First-principles data

## Al(H2PO4)3 in R3c, No. 161
r2SCAN+rVV10 results
cell volume (hexagonal axes, Z = 6): 1435 Å³

## Sr2STe in P4/mmm, No. 123
DFT-r2SCAN results
unit cell volume: 132.1 Å³
number of formula units Z: 1

## Ba2SrPbO in P4/mmm
LAK results
unit cell volume (5 atoms): 166.6 Å³

## LiCl in P63mc
DFT-r2SCAN results
unit-cell volume: 80.99 Å³
number of formula units Z: 2

## Zr4GeC2As in P-6m2, No. 187
PET-OMat-S (machine-learned potential) results
volume of the conventional unit cell: 132.6 Å³
number of atoms in the cell: 8
volume per atom: 16.57 Å³

## Al2GeSe in I-42d
r2SCAN+rVV10 results
unit-cell volume: 376.0 Å³
number of formula units Z: 4
volume per atom: 23.50 Å³

## Bi2WO6 in Cmce
r2SCAN+U results
unit cell volume: 485.6 Å³
number of atoms in the cell: 36

## Cd2Al2O5 in R3m
DFT-HSE06 results
unit cell volume (hexagonal axes): 317.6 Å³
number of formula units Z: 3

## CdBi4 in R-3m, No. 166
r2SCAN+rVV10 results
unit-cell volume (hexagonal axes): 482.1 Å³
number of atoms in the cell: 15
volume per atom: 32.14 Å³

## PtCoSi4 in R-3m, No. 166
MACE-MPA-0 (machine-learned potential) results
volume of the conventional unit cell (hexagonal axes, 36 atoms): 526.5 Å³

## zinc-blende aluminum arsenide
DFT-r2SCAN results
conventional cell volume: 183.6 Å³
number of atoms in the cell: 8

## 3R-silver indium oxide
DFT-r2SCAN results
unit-cell volume (hexagonal axes): 177.7 Å³
number of formula units Z: 3

## 2H-MoS2 in P63/mmc
r2SCAN+rVV10 results
volume of the conventional unit cell: 108.4 Å³
number of atoms in the cell: 6

## Rh2PtTi4 in R-3m
DFT-HSE06 results
unit cell volume (hexagonal axes, Z = 3): 333.8 Å³

## Ba2ZrPbO6 in Fm-3m, No. 225
SevenNet-l3i5 (machine-learned potential) results
conventional cell volume: 635.8 Å³
number of formula units Z: 4
volume per atom: 15.89 Å³

## Nb3Ge2 in P4/mbm, No. 127
DFT-PBEsol results
unit cell volume: 163.8 Å³
number of atoms in the cell: 10

## HfMoSi in Fmmm, No. 69
DFT-HSE06 results
volume of the unit cell: 385.2 Å³
number of formula units Z: 8

## Ca2WSeO8 in P2/c
DFT-PBEsol results
conventional cell volume (Z = 2): 299.7 Å³

## In4GaP4As in Cm, No. 8
DFT-PBEsol results
volume of the conventional unit cell: 494.3 Å³
number of formula units Z: 2

## SbBNAs in R3m, No. 160
DFT (LDA) results
volume of the unit cell (hexagonal axes, 12 atoms): 199.7 Å³

## Sr3Sb2O8 in R-3m, No. 166
DFT-r2SCAN results
volume of the unit cell (hexagonal axes): 618.0 Å³
number of atoms in the cell: 39
volume per atom: 15.85 Å³

## Ni5SiP in P4/mmm, No. 123
MACE-MPA-0 (machine-learned potential) results
cell volume (Z = 1): 78.90 Å³
volume per atom: 11.27 Å³

## Lu3Cu3Sb4 in I-43d, No. 220
r2SCAN+rVV10 results
cell volume V: 830.0 Å³
number of atoms in the cell: 40
volume per atom: 20.75 Å³

## W3Fe3N in Fd-3m
DFT-r2SCAN results
cell volume V: 1379 Å³
number of atoms in the cell: 112

## Mg2TcRuB2 in F222, No. 22
DFT-r2SCAN results
unit cell volume: 637.0 Å³
number of atoms in the cell: 48
volume per atom: 13.27 Å³

## Cu5RhPt2 in P3m1, No. 156
DFT-PBEsol results
unit cell volume: 102.7 Å³
number of formula units Z: 1

## Mg4Pt5Al in P4/mmm, No. 123
DFT-r2SCAN results
unit-cell volume: 152.7 Å³
number of formula units Z: 1
volume per atom: 15.27 Å³

## KBa16Ag15Sb15P in P-6m2
HSEsol results
cell volume V (48 atoms): 1473 Å³

## CoNi2P in C2
r2SCAN+rVV10 results
conventional cell volume: 1011 Å³
number of formula units Z: 24

## Sm6Mn3Sb4O6 in Immm
DFT-r2SCAN results
cell volume V: 1597 Å³
number of atoms in the cell: 76
volume per atom: 21.01 Å³

## Nb2NiAl3 in P63/mmc
DFT-PBEsol results
unit cell volume: 175.1 Å³
number of formula units Z: 2
volume per atom: 14.59 Å³

## CaCu2P2 in I4/mmm
DFT-PBEsol results
unit cell volume: 152.0 Å³
number of atoms in the cell: 10